Simulation summary

Ir₂Co (space group Pnma, orthorhombic); r2SCAN meta-GGA; sizes of spin moments (with spin-orbit coupling, Co) 1.87 μB
VNdO₃ (space group P1̄, triclinic); HSE06 hybrid DFT (remark: 4f levels left out); computed band gap 2.8 eV
Ta₂Ca₂O₇ (space group C2/m, monoclinic), conduction-band electrons; HSE06 + spin-orbit coupling; highest power factor over relaxation time (300 K) 13 ×10¹⁰ W/(m K² s); highest power factor over relaxation time (600 K) 11 ×10¹⁰ W/(m K² s); highest power factor over relaxation time (900 K) 9.6 ×10¹⁰ W/(m K² s)
α-PbAlO₄B; PBE0; isotropic shear modulus 52.3 GPa; isotropic Young's modulus 130 GPa; isotropic Poisson's ratio 0.240; elastic constant C11 83.8 GPa; elastic constant C12 36.3 GPa; elastic constant C13 78.2 GPa
hexagonal BiK₃ (space group P6₃cm, hexagonal); r2SCAN+rVV10; field gradient Vzz (Bi) 6.34 ×10²¹ V/m²; field gradient's asymmetry (Bi) 0.07; quadrupole coupling size (Bi) 64.7 MHz; highest NQR line (Bi) 10.8 MHz
amorphous Ta₁₅.₇Si₈Ti₇.₁O₆₉.₃; r2SCAN+rVV10 (remark: a learned potential made the glass); density 5.53 g/cm³
Pt₄Ge₃Si (space group Pm, monoclinic); r2SCAN meta-GGA; reflectance (450 nm) 54 %; reflectance (550 nm) 47 %; reflectance (633 nm) 47 %; reflectance (650 nm) 47 %
ZrSe₂ (space group R3̄m, rhombohedral), 300 K; r2SCAN+rVV10; frequency below which heat is carried (50%) 40 cm-1; frequency below which heat is carried (90%) 120 cm-1